DFT results

BaTeF₆ (No. 43) was studied in r2SCAN, where its Ba phonon band center equals 99 cm-1, its Te phonon band center equals 189 cm-1 and its F phonon band center equals 271 cm-1.
Within r2SCAN+rVV10, Fm-3m LaP(100) on F-43m GaAs(110) is found to have an interfacial work of separation of 0.630 J m-2, a shortest distance across the interface of 2.38 Å and an interface dipole Δ of -0.758 eV.
In the lab, H8Zn3P2O12 (hopeite, Pnma) shows a formation enthalpy of -4093.5 kJ/mol (298 K). H8Zn3P2O12 (P21/c) was studied in r2SCAN, where its E_f equals -1.62 eV/atom.
Within r2SCAN, Yb(NH₂)₂ (No. 141) is found to have an average Yb Bader charge of 1.65 e, an average N Bader charge of -1.41 e and an average H Bader charge of 0.29 e.
La₅As₄Se (No. 139) was studied in r2SCAN+rVV10, where its E_f equals -1.96 eV/atom.
Mg₂Ga₄Al (No. 139) was studied in r2SCAN, where its occupation n_4s per Ga atom equals 1.2, its band center ε_4s − EF of occupied Ga states equals -6.47 eV, its occupation n_4p per Ga atom equals 2.4, its band center ε_4p − EF of occupied Ga states equals -3.29 eV, its occupation n_3p per Al atom equals 2.5 and its band center ε_3p − EF of occupied Al states equals -3.35 eV.
TbCoSn (No. 62) was studied in r2SCAN (remark: metallic, and in good metals electrons carry most of the heat), where its Pugh's ratio B/G equals 1.58, its P-wave velocity VP equals 4.02 km/s, its S-wave velocity VS equals 2.35 km/s, its vm equals 2.61 km/s, its Debye temperature equals 281 K and its theoretical minimum κL equals 0.64 W m⁻¹ K⁻¹.
Within r2SCAN+rVV10, Fm-3m NbC(100) on Fm-3m NiSi2(111) is found to have an interfacial work of separation of 2.20 J m-2, a shortest distance across the interface of 1.91 Å and a ΔΦ (NbC relative to NiSi₂) of -0.87 eV.
Within rSCAN, ordered Sn₀.₅Ge₀.₂Si₀.₃ (No. 160) is found to have a DOS within ~0.2 eV of EF of 0.069 states/eV per atom.
Within r2SCAN, TiTa3S6 (P6322) is found to have a computed Eg^SOC of 0.00 eV.
Within r2SCAN, ordered Mg₀.₂₅Zn₀.₂₅Hg₀.₅S (No. 121) is found to have a cell volume per atom of 23.4 Å³/atom.
In₅AlAs₃Bi₃ (No. 156) (-3% uniaxial deformation along [112̄0]) was studied in r2SCAN, where its cell volume per atom equals 31.9 Å³/atom.